compound & symmetry & system & functional & remark & result \\
\hline
TaPd₆Au₅ & Cmmm & - & r2SCAN meta-GGA & - & V_zz at the Ta nucleus 3.24 ×10²¹ V/m²; EFG asymmetry (Ta) 0.82; absolute value of eQV_zz/h at the tantalum nucleus 248 MHz; highest ν_NQR(Ta) 49.3 MHz \\
Al₂B₃N₅ & I4̄m2 & +2% biaxial strain in the (100) plane & r2SCAN meta-GGA & - & atomic volume 7.8 A^3/atom \\
La₃Mg₄Ir₄ & Immm & - & r2SCAN meta-GGA & metallic, and in good metals electrons carry most of the heat & B/G ratio 3.14; P-wave velocity V_P 3.74 km/s; transverse elastic wave velocity v_t 1.77 km/s; mean sound velocity v_m 1.99 km/s; Debye characteristic temperature 213 K; glass limit of κ_lat 0.52 W m⁻¹ K⁻¹ \\
Hf3TiS4Se4 & P-3m1 & +1% biaxial strain in the (0001) plane & rev-vdW-DF2 & - & DOS within ~0.4 eV of E_F 0.189 states/eV per atom; E_strained − E_unstrained 1.823 meV atom⁻¹; average in-plane normal stress (+ tensile, − compressive) 1.403 GPa \\
CeTa₃O₉ & C2/m & - & r2SCAN+U shifted to the HSE06 gap & - & calculated absorption onset relative to the band gap 0.25 eV; lowest photon energy with direct absorption coefficient α_dir ≥ 10 μm⁻¹ 5.63 eV; optical absorption coefficient for vertical transitions at a wavelength of 589 nm 0.00 per μm; ideal solar cell efficiency for a 0.5 μm thick absorber with direct absorption only 5.4 % \\
CuRuO3 & Im-3 & - & r2SCAN meta-GGA & - & E_form -0.93 eV/atom \\
In2CrTeO8 & Cmmm & (010) surface, 10.3 Å film & HSE06 hybrid DFT & doubtful: this k-mesh is coarse for a metal & surface electron affinity (EA) 6.47 eV \\
Pt6Sn2B & C2/m & - & r2SCAN meta-GGA & - & 450 nm reflectance 54 %; 550 nm reflectance 55 %; 633 nm reflectance 55 %; 650 nm reflectance 55 % \\